Calculated properties

When Cu1 V3 (space group Cmmm, no. 65) is calculated with DFT-r2SCAN, the plasma energy is 5.3 eV, the root mean square Fermi speed is 0.39 ×10⁶ m/s, the coupling weighted logarithmic mean phonon energy is 22 meV, the coupling weighted root mean square phonon energy is 25 meV, the lambda times mean square phonon energy is 400 meV² and the phonon energy below which half of lambda lies is 25 meV.
We ran DFT-r2SCAN on Ag1 Ga3 Sc4 (space group P4/mmm, no. 123) and found that its plasma energy (a) is 2.9 eV and its plasma energy (c) is 3.0 eV.
When Ag5 Ba1 (space group P6/mmm, no. 191) is calculated with DFT-r2SCAN, the plasma energy (a) is 3.9 eV and the plasma energy (c) is 7.0 eV.
We ran DFT-r2SCAN on Ag4 Mg5 Pd1 (space group P4/mmm, no. 123) and found that its plasma energy is 8.0 eV, its root mean square Fermi speed is 1.20 ×10⁶ m/s, its coupling weighted logarithmic mean phonon energy is 12 meV, its coupling weighted root mean square phonon energy is 18 meV, its lambda times mean square phonon energy is 78 meV² and its phonon energy below which half of lambda lies is 10 meV.
When 4H-Ag (space group P63/mmc) is calculated with DFT-r2SCAN, the plasma energy is 9.2 eV, the root mean square Fermi speed is 1.45 ×10⁶ m/s, the coupling weighted logarithmic mean phonon energy is 12 meV, the coupling weighted root mean square phonon energy is 13 meV, the lambda times mean square phonon energy is 26 meV² and the phonon energy below which half of lambda lies is 13 meV. In the lab, Ag (Fm-3m) shows a plasma energy of 9 eV (approximate, Drude plasma energy).
We ran PBEsol with spin–orbit coupling on Ga1 Pt1 Th1 (space group P-62m, no. 189) and found that its plasma energy is 2.6 eV, its root mean square Fermi speed is 0.39 ×10⁶ m/s, its states of both spins at Fermi level is 0.36 per eV per atom, its electron phonon coupling lambda is 0.25, its transport electron phonon coupling is 0.26 and its phonon energy below which half of the transport coupling lies is 11 meV.
We ran DFT-r2SCAN on Cl1 H1 Lu1 (space group R-3m, no. 166) and found that its plasma energy is 1.5 eV, its root mean square Fermi speed is 0.29 ×10⁶ m/s, its states of both spins at Fermi level is 0.19 per eV per atom, its electron phonon coupling lambda is 0.20, its transport electron phonon coupling is 0.24 and its phonon energy below which half of the transport coupling lies is 13 meV.
When Ge2 Y1 (space group Cmmm, no. 65) is calculated with DFT-r2SCAN, the plasma energy (a) is 3.8 eV, the plasma energy (b) is 2.9 eV and the plasma energy (c) is 4.1 eV.
We ran PBEsol with spin–orbit coupling on Au1 Ca1 (space group Cmcm, no. 63) and found that its plasma energy is 4.7 eV, its root mean square Fermi speed is 0.51 ×10⁶ m/s, its coupling weighted logarithmic mean phonon energy is 9.6 meV, its coupling weighted root mean square phonon energy is 13 meV, its lambda times mean square phonon energy is 64 meV² and its phonon energy below which half of lambda lies is 9.5 meV.
We ran PBEsol with spin–orbit coupling on SrHg2In2 (space group I4/mmm) and found that its plasma energy (a) is 5.8 eV and its plasma energy (c) is 3.9 eV.
When LaRh2Ge2 (space group I4/mmm) is calculated with DFT-r2SCAN, the plasma energy (a) is 3.2 eV and the plasma energy (c) is 5.3 eV.
We ran DFT-r2SCAN on Ni3Ge2 (space group Pmma) and found that its plasma energy (a) is 3.9 eV, its plasma energy (b) is 5.3 eV and its plasma energy (c) is 3.0 eV.